First-principles data

C15 LaCo2 (No. 227) by HSE06 (remark: without LO-TO splitting) => highest zone-center phonon 180 cm-1
Co65Hf18Nb10Ta7 amorphous alloy (at.%) by r²SCAN (remark: a learned potential made the glass) => density 11.156 g/cm³, mean coordination 12.36, mean bond length 2.696 Å, formation energy -0.038 eV/atom
Zn3Ga (No. 139) by HSE06 => lowest optical phonon at the zone centre (negative if imaginary) 93.16 cm⁻¹
La2Pd4InSb3 (No. 115) by r²SCAN => mean interband ε2 from 800 to 2500 nm 25